CsRbH4N2 (space group Pm) by AFQMC -> cohesive energy 2.983 eV/atom